First-principles data

| Crystal | Symmetry | System | Theory | Remark | Result | expt. |
|---|---|---|---|---|---|---|
| TaOF3 | Immm | - | DFT-r2SCAN | - | magnetic moment per atom 0.00 μB per atom | - |
| BiSbTe₃ | - | free-standing 2D crystal, two layers, turned 180°, Te over Sb | DFT-HSE06 | - | calculated smallest direct gap 0.818 eV | - |
| Cu₂Al₃ | P3̄m1, trigonal | -1% biaxial strain in the (0001) plane | EAM (force field) | - | total energy per atom referenced to zero strain 3.372 meV/atom; mean in-plane normal stress in the tension-positive convention -3.977 GPa | - |
| BiHg3I3 | P31m | - | r2SCAN+rVV10 | - | volume 35.8 Å3/atom | - |
| CsNaCuI₃ | Cmcm, orthorhombic | - | r2SCAN, of the electrons alone | - | optical anisotropy Δn 0.065; n 1.907 | - |
| Ta₂Ag | P3̄m1, trigonal | - | PET-OMat-S (machine-learned potential) | without LO-TO splitting | highest phonon wavenumber at q = 0 (without LO–TO splitting) 146 cm⁻¹ | - |
| hematite (ferric oxide) | - | transition: Néel | r2SCAN+U fit to orders | - | Weiss constant from a fit to ordered spin states -1040 K; magnon bandwidth from energy mapping 110 meV; spin-wave speed c from a spin model fitted to the energies of magnetic orderings 33.3 km s⁻¹ | Curie-Weiss temperature = -2940 K (hematite) |
| Pd₂PtGa₆ | P3̄m1, trigonal | - | DFT-r2SCAN | - | spectral bandwidth of optical hyperbolicity 0.00 eV; C* 23; L* 86; a* value 3; CIE 1976 colour parameter b* 22; lowest plasma energy Ep over electric-field directions 7.77 eV | - |
| Ca₄Si₃O₉(OH)₂ | Ama2, orthorhombic | - | DFT-HSE06 | - | calculated E_gap 6.60 eV | - |
| CsAg₃TiO₄ | P4̄3m, cubic | - | r2SCAN+rVV10 | - | magnetic moment per atom 0.00 μB per atom | - |
| In₂GaAlAs₄ | P4̄2m, tetragonal | - | PET-OMAD-S (machine-learned potential) | - | B0 59 GPa | - |
| NaRh4S8 | R3m | - | DFT-r2SCAN | the magnetic order is undecided | largest atom-resolved magnetic moment 0.19 Bohr magnetons; μ0M 0.07 T; abs((N_↑ − N_↓)/(N_↑ + N_↓)) at EF 53 %; FM stabilisation energy against the most favourable competing order 0.0 meV per magnetic atom | - |
| Lu2HgTe4 | Fd-3m | - | r2SCAN+rVV10 | - | formation energy per atom -1.13 eV per atom | - |
| Li₂BeF₄ (FLiBe) | Cmcm, orthorhombic | - | r2SCAN+rVV10 | - | density ρ 2.63 g/cm³; energy above the lowest-energy combination of other phases 17 meV/atom; cohesive energy (E_coh) 4.87 eV per atom | - |
| Dion–Jacobson KSr₂Nb₃O₁₀ | - | - | r2SCAN, of the electrons alone, at long wavelengths | - | n 2.041; optical anisotropy Δn 0.193 | - |
| NiAs-type PtSn | - | - | DFT-PBEsol | - | B0 147 GPa | - |
| HfVNbN₃ | I4mm, tetragonal | - | DFT-PBEsol | - | elastic tensor component C33 515.5 GPa; elastic tensor component C44 46.21 GPa; directionally averaged bare plasma frequency 6.622 eV; bare in-plane plasma frequency ωp,ab 8.063 eV; c-axis unscreened plasma energy 1.242 eV; direction-averaged ρλ 6.874 10⁻¹⁶ Ω m² | - |
| KSc(CO₃)₂ | R3̄, rhombohedral | - | r2SCAN+rVV10 | - | density ρ 2.72 g/cm³; cohesive energy (E_coh) 6.07 eV per atom | - |
| hcp silver | - | +1% biaxial strain in the (0001) plane | GFN1-xTB (tight binding) | - | lowest q = 0 optical phonon frequency ν_opt (minus sign if imaginary) 70.15 cm⁻¹ | - |
| KSc(SO4)2 | C2/m | - | DFT-r2SCAN | - | magnetic moment per atom 0.00 μB per atom | - |
| TiSnS4 | P3m1 | Sb substituting for Sn, 1 in 4 | PBE+D3(BJ) | - | a 3.534 Å; lattice parameter c 11.44 Å; average distance from the impurity site to the 6 nearest atoms 2.577 Å; ΔV/V (per-atom volumes) -0.224 % | - |
| LiCu₃S₂ | P4̄m2, tetragonal | - | DFT-HSE06 | - | calculated direct gap Eg^dir 1.17 eV; density ρ 5.01 g/cm³; energy above the lowest-energy combination of other phases 31 meV/atom | - |
| InAlS3 | Pnma | - | DFT-HSE06 | - | calculated direct gap Eg^dir 3.06 eV | - |
| CoNbTe2 | P21/c | - | r2SCAN+rVV10 | - | formation energy per atom -0.37 eV per atom | - |